Simulation summary

## Rb2YBiS4 (P2/m)
r2SCAN+rVV10 results
shear modulus: 27.6 GPa
Young's modulus: 69.2 GPa
Poisson ratio: 0.25
density: 4.48 g/cm³
hydrostatic bulk modulus: 46.5 GPa
universal anisotropy index: 0.82

## tetragonal CrIrSbO$_6$ (P4$_2$nm)
r2SCAN+U results
elastic constant (C11): 299 GPa
elastic constant (C12): 217 GPa
elastic constant (C13): 166 GPa
elastic constant (C33): 492 GPa
elastic constant (C44): 106 GPa
elastic constant (C66): 234 GPa